Calculated properties

| compound | space group | method | remark | result |
|---|---|---|---|---|
| Au | Fm-3m | EAM (force field) | - | volume of the conventional unit cell 67.92 Å³; number of atoms in the cell 4 |
| Zn2Ba4Sb3P | Cm | MACE-MPA-0 (machine-learned potential) | - | volume of the conventional unit cell 690.0 Å³; number of formula units Z 2 |
| VZrBaSrO6 | F-43m | DFT (r2SCAN) | - | volume of the conventional unit cell (40 atoms) 524.0 Å³; volume per atom 13.10 Å³ |
| PtSnS3Te | P3m1 | DFT (LDA) | doubtful: it relaxed to a cell whose proportions differ from the given one's by over 8% | volume of the conventional unit cell 124.8 Å³; number of atoms in the cell 6; volume per atom 20.80 Å³ |
| K2Cr2Ga2O7 | P-3m1 | PBE+U | - | volume of the conventional unit cell (13 atoms) 276.8 Å³; volume per atom 21.29 Å³ |
| Bi2ZnTe4 | R-3m | rev-vdW-DF2 | - | volume of the conventional unit cell (hexagonal axes) 659.5 Å³; number of atoms in the cell 21 |
| 2H-WS2 | P63/mmc | rev-vdW-DF2 | - | volume of the conventional unit cell 108.0 Å³; number of formula units Z 2 |
| ordered Ge0.5Si0.5O2 | Cc | DFT (PBEsol) | - | volume of the conventional unit cell (24 atoms) 362.4 Å³ |
| rhombohedral perovskite NbKO3 | - | DFT (r2SCAN) | - | volume of the conventional unit cell (hexagonal axes) 195.2 Å³; number of formula units Z 3 |
| CuZn2ScS4 | I-42m | PET-OMat-S+D3(BJ) (machine-learned potential) | - | volume of the conventional unit cell (Z = 2) 319.2 Å³ |
| ThPtGe | F-43m | DFT (r2SCAN) | - | volume of the conventional unit cell (12 atoms) 290.4 Å³ |
| BaY4Ga5 | Cmcm | r²SCAN+rVV10 | - | volume of the conventional unit cell 1066 Å³; number of formula units Z 4; volume per atom 26.64 Å³ |
| Au2InAsSe4 | P1 | PET-OMat-S+D3(BJ) (machine-learned potential) | - | volume of the conventional unit cell 209.7 Å³; number of atoms in the cell 8 |
| BiAg2KCl6 | R-3 | DFT (r2SCAN) | - | volume of the conventional unit cell (hexagonal axes, Z = 3) 920.9 Å³ |
| SnInTl2Br5 | Cmc21 | r²SCAN+rVV10 | - | volume of the conventional unit cell 1271 Å³; number of formula units Z 4 |
| La3Pt4 | R-3 | DFT (r2SCAN) | - | volume of the conventional unit cell (hexagonal axes) 980.3 Å³; number of formula units Z 6 |
| NaGaTe2 | R3m | DFT (r2SCAN) | - | volume of the conventional unit cell (hexagonal axes) 384.8 Å³; number of formula units Z 3 |
| CsCaHF2 | P4/mmm | r²SCAN+rVV10 | - | volume of the conventional unit cell (5 atoms) 91.50 Å³ |
| Co4NiCu | F-43m | MACE-MPA-0 (machine-learned potential) | - | volume of the conventional unit cell 282.3 Å³; number of formula units Z 4 |
| AuMg4 | I4/mmm | hybrid DFT (HSE06) | doubtful: it relaxed to a cell whose proportions differ from the given one's by over 8% | volume of the conventional unit cell 204.7 Å³; number of atoms in the cell 10; volume per atom 20.47 Å³ |
| Re6Mn5Sr6O32 | R-3 | DFT (r2SCAN) | - | volume of the conventional unit cell (hexagonal axes) 2039 Å³; number of formula units Z 3; volume per atom 13.87 Å³ |
| VNi3O5 | P2/m | r²SCAN+U | - | volume of the conventional unit cell (72 atoms) 716.4 Å³ |
| Ni2CdO3 | P21/m | r²SCAN+U | - | volume of the conventional unit cell (12 atoms) 124.8 Å³ |
| SnSiF6 | R-3m | HSE06+D3 | - | volume of the conventional unit cell (hexagonal axes) 283.9 Å³; number of formula units Z 3 |
| PtRu | Pmma | optB88-vdW | - | volume of the conventional unit cell (Z = 2) 59.05 Å³; volume per atom 14.76 Å³ |
| Pd2AuAgZn2 | P-6m2 | DFT (PBE) | - | volume of the conventional unit cell 95.29 Å³; number of atoms in the cell 6 |
| ordered Si0.5Ge0.5 | Imm2 | GFN1-xTB (tight binding) | - | volume of the conventional unit cell 463.0 Å³; number of atoms in the cell 20; volume per atom 23.15 Å³ |
| MoTa5 | Cmmm | hybrid DFT (HSE06) | - | volume of the conventional unit cell (12 atoms) 210.9 Å³; volume per atom 17.57 Å³ |
| BiPd5 | C2/m | DFT (r2SCAN) | - | volume of the conventional unit cell (12 atoms) 196.7 Å³; volume per atom 16.39 Å³ |
| W2IrRu | P4/mmm | DFT (PBEsol) | - | volume of the conventional unit cell (4 atoms) 58.67 Å³ |
| U2SbN2 | I4/mmm | DFT (PBE) | - | volume of the conventional unit cell (Z = 2) 184.7 Å³ |
| PbSiAs2 | I-42d | MS-B86bl | - | volume of the conventional unit cell (16 atoms) 404.0 Å³ |